Calculated properties

* Cr₅BaSe₈ in C2/m: r2SCAN meta-GGA magnetisation 0.61 T, spin polarisation at Fermi level 100 %
* Pt₂Si (100) (I4/mmm)/InGaAs₂ (100) (P4̄m2) [zincblende (110)] interface: r2SCAN+rVV10 shortest distance across 2.44 Å, interface dipole 0.998 eV